First-principles data

We ran r2SCAN on SrLa2Pd2 (space group P4/mbm, No. 127) and found that its states at the Fermi level is 0.80 per eV per atom.
When IrSbAs (space group P21/c) is calculated with r²SCAN shifted to the HSE06 gap, the refractive index at 589 nm (along b) is 4.70, the refractive index at 589 nm (at 39° from a) is 4.93 and the refractive index at 589 nm (at 16° from c) is 4.89.
When Zr5FeRh2 (space group Pbam, No. 55) is calculated with r2SCAN, the electrons per atom (filled shells, Zr 4d) is 3.0, the band centre from the Fermi level (filled shells, Zr 4d) is -2.12 eV, the electrons per atom (filled shells, Fe 3d) is 7.0, the band centre from the Fermi level (filled shells, Fe 3d) is -1.96 eV, the electrons per atom (filled shells, Rh 4d) is 8.3 and the band centre from the Fermi level (filled shells, Rh 4d) is -2.89 eV.
We ran r²SCAN+rVV10 with HSE06 band edges on a bilayer with W0.25Mo0.75S2 on top of HfSSe and found that its electron barrier from the lower sheet into the upper is 0.689 eV.
When the Rb vacancy (VRb) in RbYO2 (space group R-3m, No. 166) is calculated with r²SCAN with HSE06 band edges (remark: further charges may be stable), the transition level above valence band (0/-1) is 0.88 eV and the transition level below conduction band (0/-1) is 4.28 eV.
When Ba(OH)Br (space group Pnma, No. 62) is calculated with r2SCAN, the mean Bader charge (Ba) is 1.60 e, the mean Bader charge (O) is -1.33 e, the mean Bader charge (H) is 0.53 e and the mean Bader charge (Br) is -0.81 e.
When TiGeO3 (space group R-3, No. 148) is calculated with r²SCAN+U+rVV10, the shear modulus is 29 GPa and the Young's modulus is 73 GPa.
We ran r2SCAN on ZnGa2SiAs4 (space group I-42m) (remark: signs depend on the cell's orientation) and found that its piezoelectric strain coefficient (d14) is 2.3 pC/N and its piezoelectric strain coefficient (d36) is 3.2 pC/N.
We ran r2SCAN on CaCu4Al2 (space group I4/mmm) and found that its interband ε2 (0.5 eV) is 76, its interband ε2 (0.75 eV) is 63, its interband ε2 (1 eV) is 30, its interband ε2 (1.25 eV) is 18, its interband ε2 (1.5 eV) is 24 and its interband ε2 (2 eV) is 13.
We ran r2SCAN on Y5Ni2In4 (space group Pbam, No. 55) and found that its states at the Fermi level per eV per atom of its element (Y 4d) is 0.77, its states at the Fermi level per eV per atom of its element (Ni 3d) is 0.28, its states at the Fermi level per eV per atom of its element (In 5s) is 0.028 and its states at the Fermi level per eV per atom of its element (In 5p) is 0.36.
When Li2AlO(BO3) (space group P2_1/c, No. 14) is calculated with r2SCAN, the shear modulus is 38.9 GPa, the Young's modulus is 99.5 GPa, the Poisson ratio is 0.28, the density is 2.37 g/cm³, the hydrostatic bulk modulus is 63.4 GPa and the universal anisotropy index is 2.0.
We ran r²SCAN+D3(BJ) on Xe (space group Fm-3m) (at 4.5 GPa) and found that its hole mass (harmonic mean over directions) is 0.793 m_e.